Simulation summary

orthorhombic calcium titanium oxide by G0W0@r²SCAN → G0W0 Fermi surface complexity factor for electrons 1.7, electron effective mass m* from single-shot GW along the axis of smallest mass 0.77 m_0, G0W0 electron effective mass along the heaviest direction 1.05 m_0, assured electron Fermi-surface complexity factor N_v*K* at the G₀W₀ level 1.7, assured electron density-of-states effective mass (G0W0) 1.29 m_0